According to DFT-r2SCAN, RhPtGa3 (space group Immm, orthorhombic) has a colour parameter L* of 80, a CIELAB a* of 1, a colour coordinate b* of 4 and a C*_ab of 5. According to DFT-r2SCAN, La2NiCuC (space group P4/mmm, tetragonal) has a colour parameter L* of 79, a CIELAB a* of -9, a colour coordinate b* of 9 and a C*_ab of 13. According to DFT-r2SCAN, NiAuZn6 (space group P4/mmm, tetragonal) has a colour parameter L* of 86, a CIELAB a* of 0.00, a colour coordinate b* of 3 and a C*_ab of 3. At the DFT-r2SCAN level, Y2Co3Ni (space group R-3m, rhombohedral) shows a colour parameter L* of 79, a CIELAB a* of 1, a colour coordinate b* of -1 and a C*_ab of 1. According to r²SCAN+rVV10, SrRhSb2 (space group Cmcm, orthorhombic) has a colour parameter L* of 73, a CIELAB a* of 0.00, a colour coordinate b* of 5 and a C*_ab of 5. At the DFT-r2SCAN level, Hf3NbRh2 (space group P4/mmm, tetragonal) shows a colour parameter L* of 79, a CIELAB a* of 3, a colour coordinate b* of 11 and a C*_ab of 11. At the DFT-r2SCAN level, Ho3In5 (space group Cmcm, orthorhombic) shows a colour parameter L* of 79, a CIELAB a* of 2, a colour coordinate b* of 2 and a C*_ab of 3. According to DFT-r2SCAN, EuZrSe3 (space group Pnma) has a colour parameter L* of 64, a CIELAB a* of -1, a colour coordinate b* of -7 and a C*_ab of 7. According to DFT-r2SCAN, Nb6MoCo (space group I4/mmm) has a colour parameter L* of 84, a CIELAB a* of 0.00, a colour coordinate b* of 4 and a C*_ab of 4. According to DFT-r2SCAN, Y4Ru2Pd (space group R-3m, rhombohedral) has a colour parameter L* of 79, a CIELAB a* of 2, a colour coordinate b* of 6 and a C*_ab of 6. According to DFT-r2SCAN, HfPt2Ag (space group I4/mmm) has a colour parameter L* of 77, a CIELAB a* of 0.00, a colour coordinate b* of -2 and a C*_ab of 2. At the DFT-r2SCAN level, Ag4Zn4Al (space group I4/mmm, tetragonal) shows a colour parameter L* of 89, a CIELAB a* of 0.00, a colour coordinate b* of 2 and a C*_ab of 2. At the DFT-r2SCAN level, Y4SnGe2 (space group I-42d) shows a colour parameter L* of 73, a CIELAB a* of -1, a colour coordinate b* of 8 and a C*_ab of 8. At the DFT-r2SCAN level, Ca2Ag3Au4 (space group Fmmm, orthorhombic) shows a colour parameter L* of 85, a CIELAB a* of -2, a colour coordinate b* of 13 and a C*_ab of 13. According to r²SCAN+rVV10, Ba2CuP2 (space group C2/m, monoclinic) has a colour parameter L* of 66, a CIELAB a* of 2, a colour coordinate b* of -3 and a C*_ab of 4. At the r²SCAN+rVV10 level, Nb2NiSe4S2 (space group C2/m) shows a colour parameter L* of 67, a CIELAB a* of -1, a colour coordinate b* of 2 and a C*_ab of 2.